Task: estimate the r2SCAN+U result for triclinic SrNi₂P₂O₈ [P-1, #2].
Answer: unit cell volume (26 atoms) 300.3 Å³

Task: estimate the r2SCAN+rVV10 result for RbLaHf2O6 [Pmc21].
Answer: cell volume V 276.6 Å³, number of formula units Z 2 and volume per atom 13.83 Å³

Q: What does r²SCAN give for rhombohedral Ni₂AcLaO₆ [R32, #155]?
A: The conventional cell volume (hexagonal axes) is 346.8 Å³, the number of formula units Z is 3 and the volume per atom is 11.56 Å³.

Q: What does r²SCAN give for Lu5Ge3 [P63/mcm]?
A: The volume of the unit cell is 363.8 Å³ and the number of atoms in the cell is 16.

Q: What does SevenNet-0 (machine-learned potential) give for CrMoO6 [P4mm]?
A: The volume of the conventional unit cell is 119.1 Å³ and the number of atoms in the cell is 8.

Q: What does GGA-PBEsol give for tetragonal IrTi [P4/mmm, #123]?
A: The conventional cell volume is 29.21 Å³, the number of atoms in the cell is 2 and the volume per atom is 14.60 Å³.

Task: estimate the GGA-PBEsol result for tetragonal Co₂IrHf₂ [P4/mbm, #127].
Answer: unit cell volume 148.0 Å³ and number of atoms in the cell 10

Task: estimate the PET-OMat-S (machine-learned potential) result for NiAgSn8 [C222].
Answer: volume of the unit cell (Z = 2) 502.1 Å³ and volume per atom 25.11 Å³

Task: estimate the r²SCAN result for orthorhombic Ni₁₄Ca₃Si [Cmmm, #65].
Answer: unit cell volume (Z = 2) 481.0 Å³

Task: estimate the rigid-ion Morse (force field) result for rock-salt BaO [Fm-3m].
Answer: volume of the unit cell (Z = 4) 166.5 Å³ and volume per atom 20.81 Å³

Task: estimate the LAK result for layered perovskite MoSr₂O₄.
Answer: unit cell volume (14 atoms) 202.4 Å³

Q: What does r2SCAN0 give for Ba3GeO5 [I4/mcm]?
A: The unit cell volume is 614.9 Å³ and the number of atoms in the cell is 36.

Q: What does GGA-PBE give for tetragonal Rb₂FCl [P4/mbm, #127]?
A: The volume of the unit cell (8 atoms) is 232.0 Å³.

Q: What does r2SCAN+U give for SrCr3(P2O7)2 [P21/c]?
A: The unit cell volume is 546.0 Å³ and the number of atoms in the cell is 44.

Q: What does PET-OMat-S (machine-learned potential) give for monoclinic AlB₃P₂Sb₂ [Pm, #6]?
A: The cell volume V (8 atoms) is 136.2 Å³.

Task: estimate the r2SCAN+rVV10 result for tetragonal ZrCaSb [P4/nmm, #129].
Answer: conventional cell volume 158.8 Å³ and number of formula units Z 2

Q: What does MACE-MPA-0 (machine-learned potential) give for rhombohedral PtSr₃ [R-3c, #167]?
A: The volume of the conventional unit cell (hexagonal axes, 24 atoms) is 1035 Å³ and the volume per atom is 43.12 Å³.

Task: estimate the r²SCAN result for tetragonal Sn₂YLa₂ [P4/mbm, #127].
Answer: cell volume V (Z = 2) 321.0 Å³

Task: estimate the MACE-MPA-0 (machine-learned potential) result for B31 NiSi.
Answer: volume of the conventional unit cell 96.62 Å³ and number of atoms in the cell 8

Q: What does WC give for Si5C [P3m1]?
A: The unit-cell volume (6 atoms) is 99.77 Å³ and the volume per atom is 16.63 Å³.

Q: What does r2SCAN+rVV10 give for SrCu [P63/mmc]?
A: The cell volume (Z = 4) is 244.9 Å³.

Task: estimate the r2SCAN+rVV10 result for rhombohedral Tl₂LiBO₃ [R3, #146].
Answer: volume of the unit cell (hexagonal axes) 357.4 Å³, number of atoms in the cell 21 and volume per atom 17.02 Å³

Task: estimate the rev-vdW-DF2 result for rhombohedral In₂CaO₄ [R-3m, #166].
Answer: volume of the conventional unit cell (hexagonal axes, Z = 3) 315.7 Å³

Task: estimate the r²SCAN result for orthorhombic AlZn₂AuCa [Imm2, #44].
Answer: cell volume 194.0 Å³ and number of atoms in the cell 10

Task: estimate the GFN1-xTB (tight binding) result for orthorhombic SiC [Pnnm, #58].
Answer: unit cell volume 92.46 Å³ and number of formula units Z 4

Task: estimate the PET-OMat-S (machine-learned potential) result for monoclinic Ga₃InSb₃As [Cm, #8].
Answer: volume of the unit cell 478.3 Å³ and number of formula units Z 2

Task: estimate the r²SCAN result for tetragonal Ga₄IrNiSc [P4/mmm, #123].
Answer: unit cell volume (Z = 1) 105.8 Å³

Task: estimate the r²SCAN result for tetragonal Ru₄WTaTi₂ [P4/mmm, #123].
Answer: cell volume V (Z = 1) 119.4 Å³

Q: What does r²SCAN give for cubic Bi₂Y₂O₇ [Fd-3m, #227]?
A: The unit-cell volume (Z = 8) is 1267 Å³.

Task: estimate the MACE-MPA-0 (machine-learned potential) result for ε-SnAg₃ [Pmmn, #59].
Answer: volume of the unit cell 155.8 Å³ and number of formula units Z 2

Task: estimate the GGA-PBE result for tetragonal Zr₄Ni₂CoP₈ [P-4m2, #115].
Answer: cell volume (15 atoms) 228.0 Å³

Task: estimate the r²SCAN result for ScSbSe [P4/nmm].
Answer: unit cell volume 146.1 Å³ and number of formula units Z 2